First-principles data

| compound | symmetry | theory | magnetic moment [μB/formula unit] |
|---|---|---|---|
| ZnF2 | I4/m | r2SCAN | 0.00 |